r2SCAN+rVV10 predicts that melt-quenched amorphous B0.54Al0.28Mg0.13Si0.05O0.97N0.32 (remark: a learned potential made the glass) has a vibrational entropy (300 K) of 1.47 k_B per atom and a zero-point vibrational energy of 114 meV/atom.
r2SCAN+rVV10 gives melt-quenched amorphous Nb2O5-doped HfO2 (8.7 mol% Nb2O5) (remark: a learned potential made the glass) a vibrational entropy (300 K) of 2.41 k_B per atom and a zero-point vibrational energy of 68.5 meV/atom.
r2SCAN+rVV10 gives melt-quenched amorphous Si0.67C0.33 (ρ = 2.599 g/cm³) (remark: a learned potential made the glass) a vibrational entropy (300 K) of 1.70 k_B per atom and a zero-point vibrational energy of 83.8 meV/atom.
r2SCAN+rVV10 predicts that melt-quenched amorphous Se57Ge17Si14Te12 (remark: a learned potential made the glass) has a vibrational entropy (300 K) of 4.68 k_B per atom and a zero-point vibrational energy of 31.9 meV/atom.
r2SCAN+rVV10 gives melt-quenched amorphous Se43S31As26 (remark: a learned potential made the glass) a vibrational entropy (300 K) of 4.70 k_B per atom and a zero-point vibrational energy of 31.0 meV/atom.
r2SCAN+rVV10 gives melt-quenched amorphous Nb2O5-TiO2-SiO2 (30.7 mol% Nb2O5 and 7.8 mol% SiO2, balance TiO2) (remark: a learned potential made the glass) a vibrational entropy (300 K) of 2.20 k_B per atom and a zero-point vibrational energy of 74.8 meV/atom.
r2SCAN+rVV10 gives melt-quenched amorphous Sc2O3/Ta2O5-doped HfO2 (8 mol% Sc2O3 and 5.7 mol% Ta2O5) (remark: a learned potential made the glass) a vibrational entropy (300 K) of 2.41 k_B per atom and a zero-point vibrational energy of 68.1 meV/atom.
r2SCAN+rVV10 gives amorphous As50Sb12Sn8Te30 (remark: a learned potential made the glass) a vibrational entropy (300 K) of 5.36 k_B per atom and a zero-point vibrational energy of 22.2 meV/atom.
r2SCAN+rVV10 predicts that amorphous Al50B50 oxide (remark: a learned potential made the glass) has a vibrational entropy (300 K) of 1.53 k_B per atom and a zero-point vibrational energy of 111 meV/atom.
r2SCAN+rVV10 predicts that melt-quenched amorphous Y2O3-doped SiO2 (23.5 mol% Y2O3) (remark: a learned potential made the glass) has a vibrational entropy (300 K) of 2.00 k_B per atom and a zero-point vibrational energy of 88.9 meV/atom.
r2SCAN+rVV10 gives amorphous 92SiO₂-8TiO₂ (mol%) (remark: a learned potential made the glass) a vibrational entropy (300 K) of 1.71 k_B per atom and a zero-point vibrational energy of 103 meV/atom.
r2SCAN+rVV10 gives melt-quenched amorphous B0.55N0.23H0.22 (ρ = 2.413 g/cm³) (remark: a learned potential made the glass) a vibrational entropy (300 K) of 0.649 k_B per atom and a zero-point vibrational energy of 174 meV/atom.
r2SCAN+rVV10 predicts that amorphous Al60Zr29Lu11 oxide (remark: a learned potential made the glass) has a vibrational entropy (300 K) of 1.92 k_B per atom and a zero-point vibrational energy of 80.2 meV/atom.
r2SCAN+rVV10 predicts that melt-quenched amorphous Nb2O5-TiO2-Ta2O5 (41.6 mol% Nb2O5 and 4.4 mol% Ta2O5, balance TiO2) (remark: a learned potential made the glass) has a vibrational entropy (300 K) of 2.24 k_B per atom and a zero-point vibrational energy of 72.8 meV/atom.
r2SCAN+rVV10 gives melt-quenched amorphous Al0.73Hf0.27O1.25N0.26 (remark: a learned potential made the glass) a vibrational entropy (300 K) of 1.82 k_B per atom and a zero-point vibrational energy of 84.6 meV/atom.
r2SCAN+rVV10 predicts that amorphous Hf59Si23Y18 oxynitride with 24% N (remark: a learned potential made the glass) has a vibrational entropy (300 K) of 2.30 k_B per atom and a zero-point vibrational energy of 74.9 meV/atom.
r²SCAN predicts that amorphous Co67Ta18Si15 (remark: a learned potential made the glass; some cells are partly ordered) has a vibrational entropy (300 K) of 3.61 k_B per atom and a zero-point vibrational energy of 37.9 meV/atom.
r2SCAN+rVV10 gives melt-quenched amorphous Al0.55B0.26Si0.19O1.48N0.08 (remark: a learned potential made the glass) a vibrational entropy (300 K) of 1.56 k_B per atom and a zero-point vibrational energy of 104 meV/atom.
r2SCAN+rVV10 gives melt-quenched amorphous ZnO-ZrO2 (30 mol% ZrO2, balance ZnO) (remark: a learned potential made the glass) a vibrational entropy (300 K) of 2.69 k_B per atom and a zero-point vibrational energy of 60.4 meV/atom.
r2SCAN+rVV10 predicts that melt-quenched amorphous Al2O3-MgO-SiO2-B2O3 (34 mol% MgO, 24.1 mol% SiO2 and 3.5 mol% B2O3, balance Al2O3) (remark: a learned potential made the glass) has a vibrational entropy (300 K) of 1.66 k_B per atom and a zero-point vibrational energy of 92.5 meV/atom.
r2SCAN+rVV10 predicts that melt-quenched amorphous Si0.74C0.2N0.06 (ρ = 2.515 g/cm³) (remark: a learned potential made the glass) has a vibrational entropy (300 K) of 1.89 k_B per atom and a zero-point vibrational energy of 78.6 meV/atom.
r2SCAN+rVV10 predicts that melt-quenched amorphous Te60S32As8 (remark: a learned potential made the glass) has a vibrational entropy (300 K) of 5.39 k_B per atom and a zero-point vibrational energy of 24.5 meV/atom.
r2SCAN+rVV10 predicts that melt-quenched amorphous Se76Ge18Sb6 (remark: a learned potential made the glass) has a vibrational entropy (300 K) of 5.05 k_B per atom and a zero-point vibrational energy of 26.6 meV/atom.
r2SCAN+rVV10 predicts that amorphous Hf59Zr41 oxide (remark: a learned potential made the glass) has a vibrational entropy (300 K) of 2.36 k_B per atom and a zero-point vibrational energy of 67.9 meV/atom.